Ti11ThLa24O60 (Pm) was studied in r2SCAN, where its conventional cell volume equals 1507 Å³ and its number of formula units Z equals 1.
Fe4Rb3Cl12 (R-3) was studied in r²SCAN+U, where its conventional cell volume (hexagonal axes) equals 1454 Å³, its number of formula units Z equals 3 and its volume per atom equals 25.50 Å³.
GaAs (R-3m) was studied in PBEsol, where its unit cell volume (hexagonal axes) equals 279.9 Å³ and its number of formula units Z equals 6.
K2MgCd3Bi4 (P-4m2) was studied in r2SCAN, where its unit cell volume equals 324.7 Å³ and its number of formula units Z equals 1.
Within r²SCAN+D3(BJ), ZrTiSe4 (P-3m1) is found to have a cell volume V of 142.0 Å³ and a number of formula units Z of 1.
TiHfC2 (P3m1) was studied in LDA, where its unit cell volume equals 51.95 Å³ and its number of formula units Z equals 1.
PtGe (F-43m) was studied in RPBE, where its unit cell volume equals 185.6 Å³ and its number of formula units Z equals 4.
Lu2SrO4 (Pnma) was studied in HSE06, where its cell volume V (28 atoms) equals 392.0 Å³ and its volume per atom equals 14.00 Å³.
MoSnF5 (C2/c) was studied in r²SCAN+U, where its volume of the conventional unit cell equals 425.6 Å³ and its number of atoms in the cell equals 28.
NbCuCs2Te4 (Fddd) was studied in r²SCAN+rVV10, where its unit-cell volume (Z = 8) equals 2479 Å³.
Within r2SCAN, Ru2Ir3B3 (P63/mmc) is found to have a cell volume V of 180.3 Å³ and a number of formula units Z of 2.
NiPSe (Pmn21) was studied in r2SCAN, where its conventional cell volume equals 95.10 Å³ and its number of atoms in the cell equals 6.
Ba2Bi3 (Immm) was studied in r2SCAN, where its conventional cell volume (Z = 2) equals 393.5 Å³.
Within MACE-MPA-0 (machine-learned potential), Sc2Pb (P63/mmc) is found to have a cell volume of 144.4 Å³, a number of formula units Z of 2 and a volume per atom of 24.06 Å³.
Within r²SCAN+rVV10, Ni2Zr5 (C2/c) is found to have a unit cell volume of 553.2 Å³, a number of formula units Z of 4 and a volume per atom of 19.76 Å³.
Within PBE, CsCl-type AlIr is found to have a volume of the unit cell of 27.50 Å³ and a number of formula units Z of 1.
Within r2SCAN, Hf2Sr3O7 (Ccce) is found to have a unit cell volume (48 atoms) of 698.4 Å³ and a volume per atom of 14.55 Å³.
Within r2SCAN, MnFeSi (P3m1) is found to have a conventional cell volume (6 atoms) of 63.96 Å³.
Within r2SCAN, AlMg2Sc6 (P-3m1) is found to have a volume of the conventional unit cell of 205.2 Å³ and a number of atoms in the cell of 9.
Within PBE, La5Sb3 (P63/mcm) is found to have a conventional cell volume (16 atoms) of 528.3 Å³ and a volume per atom of 33.02 Å³.
GaPtPd (Pnma) was studied in r2SCAN, where its unit-cell volume equals 177.5 Å³, its number of formula units Z equals 4 and its volume per atom equals 14.79 Å³.
Within PBEsol, Pb2CdAg5 (Pmm2) is found to have a unit cell volume (8 atoms) of 160.2 Å³.
CuLuO3 (P-1) was studied in r²SCAN+U+rVV10, where its unit cell volume equals 117.2 Å³ and its number of formula units Z equals 2.
Within PBEsol, Cu2LaCaAs2 (P-3m1) is found to have a unit cell volume (Z = 1) of 120.4 Å³.